Crystal & Space group & Theory & Result \\
\hline
LiCaCuSn2Te4 & R3m & hybrid DFT (HSE06) & volume of the conventional unit cell (hexagonal axes, 27 atoms) 776.0 Å³; volume per atom 28.74 Å³ \\
cubic perovskite ScRh3B & - & DFT (PBEsol) & volume of the conventional unit cell (5 atoms) 67.95 Å³ \\
Sr2ZnS3 & Pnma & hybrid DFT (HSE06) & volume of the conventional unit cell 568.6 Å³; number of atoms in the cell 24 \\
Fe2Al & P-3m1 & MACE-MPA-0 (machine-learned potential) & volume of the conventional unit cell (Z = 1) 37.25 Å³ \\
SrPt2In2 & I4/mmm & r2SCAN+rVV10 & volume of the conventional unit cell 227.7 Å³; number of atoms in the cell 10 \\
CdZnSSe & P3m1 & PET-OMAD-S (machine-learned potential) & volume of the conventional unit cell 94.13 Å³; number of formula units Z 1 \\
NaHg4SbTe3 & I-4c2 & r2SCAN+rVV10 & volume of the conventional unit cell 1065 Å³; number of atoms in the cell 36 \\
Fe5Co2Pd2Pt & Amm2 & DFT (PBEsol) & volume of the conventional unit cell (Z = 2) 250.1 Å³ \\
Au2HgSnS2Te2 & Fmm2 & r2SCAN+D3(BJ) & volume of the conventional unit cell 902.7 Å³; number of atoms in the cell 32; volume per atom 28.21 Å³ \\
YCr4Ni3O12 & Im-3 & PBE+U & volume of the conventional unit cell (40 atoms) 405.2 Å³ \\
Ca3Au4Zn2Sn2 & P-3m1 & DFT (r2SCAN) & volume of the conventional unit cell 255.6 Å³; number of atoms in the cell 11 \\
La2PtPd & R-3m & DFT (PBEsol) & volume of the conventional unit cell (hexagonal axes) 313.2 Å³; number of formula units Z 3 \\
ZrW4C5 & P-6m2 & DFT (PBEsol) & volume of the conventional unit cell 107.7 Å³; number of formula units Z 1; volume per atom 10.77 Å³ \\
NaCdBO3 & C2/c & DFT (PBEsol) & volume of the conventional unit cell (Z = 4) 286.4 Å³ \\
LiMnRhO4 & P3_121 & r2SCAN+U & volume of the conventional unit cell 431.3 Å³; number of formula units Z 6; volume per atom 10.27 Å³ \\
BaCaVO4 & I4mm & PET-OMat-S (machine-learned potential) & volume of the conventional unit cell 202.7 Å³; number of formula units Z 2 \\